DFT-r2SCAN predicts that orthorhombic barium metatitanate (shear strain of +1.12% between the [100] and [001] directions) has a minimum optical phonon frequency ω_min at the Γ point (imaginary modes negative) of 153.0 1/cm, an average ε_∞ of 5.250 and a directionally averaged long-wavelength refractive index of 2.291. When unstrained BaTiO3 (P4mm) is measured, the electronic permittivity is 5.8 (from n squared). When unstrained BaTiO3 (orthorhombic, Amm2) is measured, the refractive index is 2.395 (at 589 nm, least principal value).

AM05 predicts that rutile germanium(IV) oxide [#136] has a minimum optical phonon frequency ω_min at the Γ point (imaginary modes negative) of 106.4 1/cm.

DFT-HSE06 gives monoclinic PbCaC₄N₄S₄ [#5] a minimum optical phonon frequency ω_min at the Γ point (imaginary modes negative) of 40.86 1/cm.

DFT-r2SCAN predicts that monoclinic MgSrBaB₂S₆ [#8] ((100) plane strained biaxially by +1%) has a minimum optical phonon frequency ω_min at the Γ point (imaginary modes negative) of -47.49 1/cm, an average ε_∞ of 4.646 and a directionally averaged long-wavelength refractive index of 2.156.

DFT-r2SCAN gives ZnMoN2 [P63/mmc] (+0.75% biaxial strain in the (10-10) plane) a minimum optical phonon frequency ω_min at the Γ point (imaginary modes negative) of 66.44 1/cm.

DFT-r2SCAN gives monoclinic YScSe₃ [#11] a minimum optical phonon frequency ω_min at the Γ point (imaginary modes negative) of 46.21 1/cm.

PET-OMat-S (machine-learned potential) predicts that rhombohedral SnGeSeTe [#160] has a minimum optical phonon frequency ω_min at the Γ point (imaginary modes negative) of 51.48 1/cm, an isotropic average of the lattice thermal conductivity tensor at 300 K of 1.738 W/m-K, a 300 K lattice thermal conductivity (LTC) transverse to the c axis of 2.010 W/m-K, a c-axis component of the lattice thermal conductivity tensor at 300 K of 1.194 W/m-K and a κ_l,avg (300 K, no isotope scattering) of 1.760 W/m-K.

r2SCAN+D3(BJ) gives GeF4 [I-43m] (at 4 GPa) (remark: doubtful: two programs disagree under rVV10) a minimum optical phonon frequency ω_min at the Γ point (imaginary modes negative) of 162.0 1/cm.

DFT-r2SCAN predicts that cubic InZr₃N [#221] has a minimum optical phonon frequency ω_min at the Γ point (imaginary modes negative) of 103.6 1/cm.

DFT-PBEsol gives tetragonal W₃TaHf₄Si₄ [#121] ((001) plane strained biaxially by -0.75%) a minimum optical phonon frequency ω_min at the Γ point (imaginary modes negative) of -31.72 1/cm.

DFT-HSE06 predicts that trigonal SnIr₂MnSc₂ [#164] has a minimum optical phonon frequency ω_min at the Γ point (imaginary modes negative) of 75.28 1/cm.

DFT-r2SCAN predicts that rhombohedral Ge₅SSe₃Te [#160] (at 1.5 gigapascals) has a minimum optical phonon frequency ω_min at the Γ point (imaginary modes negative) of 40.36 1/cm.